Computed values

NiMn intermetallic (space group R3̄m, rhombohedral) by r2SCAN (remark: another spin order may be lower) → total spin moment 4.14 μB/formula unit
LiAgSn₂F₁₀·2H₂O (space group P1, triclinic) by r2SCAN → total spin moment 0.00 μB/formula unit